DFT results

## ordered CdS0.2Te0.8 (space group #8)
Stillinger-Weber (force field) results
unit cell volume: 640.0 Å³
number of atoms in the cell: 20

## Ag1 Cu3 O4 (space group #3)
DFT (r2SCAN) results
unit cell volume: 186.6 Å³
number of atoms in the cell: 16
volume per atom: 11.66 Å³

## Al1 Ga1 P1 Sb1 (space group #17)
MACE-MPA-0 (machine-learned potential) results
unit cell volume: 199.1 Å³
number of formula units Z: 2

## CsSbS2 (space group P21/c)
vdW-DF3-opt2 results
unit cell volume: 510.4 Å³
number of atoms in the cell: 16
volume per atom: 31.90 Å³

## Ga1 O2 Sb1 Se1 (space group #99)
PBEsol+D3(BJ) results
unit cell volume: 80.57 Å³
number of formula units Z: 1
volume per atom: 16.11 Å³

## NaAsSTe (space group Pmm2)
PET-OMAD-S (machine-learned potential) results
unit cell volume (Z = 3): 282.3 Å³
volume per atom: 23.53 Å³

## Cu1 In1 S5 Zn3 (space group #1)
DFT (r2SCAN) results
unit cell volume: 404.4 Å³
number of atoms in the cell: 20

## Co4 Ge2 Si2 V3 (space group #71)
HISS results
unit cell volume: 261.2 Å³
number of formula units Z: 2

## BiAsO3 (space group P-1)
DFT (r2SCAN) results
unit cell volume (Z = 12): 970.2 Å³
volume per atom: 16.17 Å³

## Br4 Cs1 Pr1 (space group #125)
r²SCAN+rVV10 results
unit cell volume: 422.3 Å³
number of formula units Z: 2
volume per atom: 35.19 Å³

## Hg1 K2 S3 Se1 Si1 (space group #8)
DFT (PBEsol) results
unit cell volume (16 atoms): 415.5 Å³

## Ag3 Al1 (space group #129)
DFT (r2SCAN) results
unit cell volume: 135.3 Å³
number of formula units Z: 2
volume per atom: 16.91 Å³

## As1 B1 Ga1 N1 (space group #187)
PBE+D3(BJ) results
unit cell volume (Z = 1): 63.06 Å³

## CsCl-type LaMg
PET-MAD-S 1.6 (machine-learned potential) results
unit cell volume: 63.15 Å³
number of atoms in the cell: 2

## TlCuTiS3 (space group Pnma)
DFT (r2SCAN) results
unit cell volume: 510.7 Å³
number of formula units Z: 4

## Ca1 H1 P1 Zn1 (space group #186)
r²SCAN+rVV10 results
unit cell volume (8 atoms): 131.3 Å³